| Compound | Symmetry | System | Method | Remark | Result |
|---|---|---|---|---|---|
| orthorhombic Y5RuAu2 | Pbam | - | r2SCAN meta-GGA | metallic, and in good metals electrons carry most of the heat | bulk over shear modulus 3.35; longitudinal sound speed 3.61 km/s; transverse sound speed 1.67 km/s; mean sound speed 1.88 km/s; Debye temperature 191 K; minimum lattice thermal conductivity 0.45 W/(m K) |
| tetragonal Ti2VPd | P4/mmm | - | r2SCAN with spin–orbit coupling | - | magnetic anisotropy constant 0.065 MJ/m³; magnetic anisotropy energy 0.025 meV per magnetic atom |
| Pd3CuAl4 | R3 | (01-12) surface, ending in Al over PdAl and Cu | r2SCAN meta-GGA | - | work function 4.7 eV |
| orthorhombic Sr2ZrO4 | Pbam | - | r2SCAN meta-GGA | - | band edge's slope at 300 K (conduction edge at a fixed lattice) -0.27 meV/K; band edge's zero point shift (conduction edge at a fixed lattice) -203 meV; band edge's shift at 300 K (conduction edge at a fixed lattice) -240 meV |
| triclinic C24H16N8O12 | P-1 | - | r2SCAN+rVV10 | - | formation energy -0.2 eV per atom |
| SrRuGe3 | I4mm | - | r2SCAN meta-GGA | - | field gradient Vzz (Sr) 1.37 ×10²¹ V/m²; field gradient's asymmetry (Sr) 0.00; quadrupole coupling size (Sr) 10.1 MHz; highest NQR line (Sr) 1.69 MHz; field gradient Vzz (Ru) 3.31 ×10²¹ V/m²; field gradient's asymmetry (Ru) 0.00 |
| orthorhombic LiInF4 | Cmmm | - | GGA-PBEsol | - | formation energy -2.7 eV per atom |
| cubic NpB6 | Pm-3m | - | r2SCAN meta-GGA | - | largest spin moment within a sphere 3.79 μB |
| cubic Sr6In2ON | Fm-3m | - | r2SCAN+rVV10 | - | field gradient Vzz (N) 0.26 ×10²¹ V/m²; field gradient's asymmetry (N) 0.00; quadrupole coupling size (N) 0.126 MHz; highest NQR line (N) 0.095 MHz |
| trigonal Cd6SSe4Te | P3m1 | - | DFT-LDA | - | computed band gap 0.0 eV |
| WN(0001)/Lu2WO6(001) interface | - | - | r2SCAN+rVV10 with HSE06 band edges | this method failed a lab check: a barrier's change between two metals on one substrate | electron barrier 0.99 eV; hole barrier 3.75 eV |
| hexagonal Hg | P6/mmm | - | r2SCAN meta-GGA | - | colour CIELAB (L*) 80; colour CIELAB (a*) 0.00; colour CIELAB (b*) -6; colour CIELAB (C*) 6 |